According to hybrid DFT (HSE06), CdPb3SSe3 (space group No. 38) (Pm site ordering) (remark: doubtful: it includes the strain energy of another functional's geometry) has a relative energy E_rel (reference: Amm2 ordering) of -4.832 meV atom⁻¹.